Calculated properties

Ta$_{6}$Mo$_{5}$Mn (Immm, no. 71), (011) facet, outermost layer half a plane of Mn, subsurface Ta
functional: r2SCAN
outward displacement of the outermost Mn atoms relative to the slab centre: -0.03 angstrom

MgNiO$_{2}$ (I4$_{1}$/amd, no. 141), (101) facet, outermost layer NiO, subsurface MgO
functional: r²SCAN+U
outward displacement of the outermost O atoms relative to the slab centre: -0.03 angstrom
outward displacement of the outermost Ni atoms relative to the slab centre: -0.08 angstrom

wurtzite AlSb (P6$_{3}$mc, no. 186), (21-30) facet, outermost layer AlSb, subsurface AlSb
functional: r²SCAN+rVV10
outward displacement of the outermost Al atoms relative to the slab centre: -0.64 angstrom
outward displacement of the outermost Sb atoms relative to the slab centre: 0.22 angstrom

Sc$_{5}$AsS$_{4}$ (Immm, no. 71), (105) facet, outermost layer Sc$_{5}$AsS$_{4}$, subsurface Sc$_{5}$AsS$_{4}$
functional: r2SCAN
outward displacement of the outermost S atoms relative to the slab centre: 0.08 angstrom
outward displacement of the outermost As atoms relative to the slab centre: 0.29 angstrom

Ca$_{3}$AlSb$_{3}$ (Pnma, no. 62), (001) facet, outermost layer Ca, subsurface CaSb
functional: r²SCAN+rVV10
outward displacement of the outermost Ca atoms relative to the slab centre: -0.42 angstrom

Fe$_{3}$Ni (R-3m, no. 166), (02-21) facet, outermost layer Fe$_{3}$Ni, subsurface Fe$_{3}$Ni
functional: r2SCAN
outward displacement of the outermost Fe atoms relative to the slab centre: 0.01 angstrom
outward displacement of the outermost Ni atoms relative to the slab centre: -0.10 angstrom

Cu$_{6}$MgO$_{8}$ (Fm-3m, no. 225), (110) facet, outermost layer half a plane of O, subsurface half a plane of Cu, half a plane of O and Cu$_{2}$MgO$_{4}$
functional: r2SCAN
outward displacement of the outermost O atoms relative to the slab centre: -0.19 angstrom

K$_{2}$TeOF$_{4}$ (Cmcm, no. 63), (010) facet, outermost layer K, subsurface TeF$_{4}$
functional: r2SCAN
outward displacement of the outermost K atoms relative to the slab centre: -0.17 angstrom

IrGa3 (P42/mnm), (111) surface, ending in Ga over half a plane of Ga and 2 Ga
functional: r2SCAN
outward displacement of the outermost Ga atoms relative to the slab centre: 0.07 angstrom

SrAgGa (P-6m2, no. 187), (11-22) facet, outermost layer SrAgGa, subsurface SrAgGa
functional: r2SCAN
outward displacement of the outermost Ga atoms relative to the slab centre: -0.63 angstrom
outward displacement of the outermost Ag atoms relative to the slab centre: -0.36 angstrom
outward displacement of the outermost Sr atoms relative to the slab centre: 0.07 angstrom

ScGe (Cmcm), (111) surface, ending in Ge over Sc
functional: r2SCAN
outward displacement of the outermost Ge atoms relative to the slab centre: 0.09 angstrom

hexagonal Ge$_{2}$Sb$_{2}$Te$_{5}$, (10-10) facet, outermost layer half a plane of Ge$_{2}$Te, subsurface SbTe$_{2}$
functional: r²SCAN+rVV10
outward displacement of the outermost Te atoms relative to the slab centre: 0.07 angstrom

UPdGa (P-62m, no. 189), (10-10) facet, outermost layer half a plane of UPdGa, subsurface Ga
functional: r2SCAN
outward displacement of the outermost U atoms relative to the slab centre: -0.02 angstrom
outward displacement of the outermost Ga atoms relative to the slab centre: -0.28 angstrom
outward displacement of the outermost Pd atoms relative to the slab centre: -0.47 angstrom

GdZnIn (P6$_{3}$/mmc, no. 194), (10-10) facet, outermost layer half a plane of Gd, subsurface ZnIn
functional: r2SCAN
outward displacement of the outermost Gd atoms relative to the slab centre: -0.29 angstrom

Ag$_{2}$FeSnSe$_{4}$ (Pmn2$_{1}$, no. 31), (110) facet, outermost layer FeSe, subsurface Se
functional: r²SCAN+rVV10
outward displacement of the outermost Se atoms relative to the slab centre: 0.07 angstrom
outward displacement of the outermost Fe atoms relative to the slab centre: -0.91 angstrom

LaRh$_{2}$Si$_{2}$N (I4/mmm, no. 139), (101) facet, outermost layer half a plane of La, subsurface Rh
functional: r2SCAN
outward displacement of the outermost La atoms relative to the slab centre: -0.41 angstrom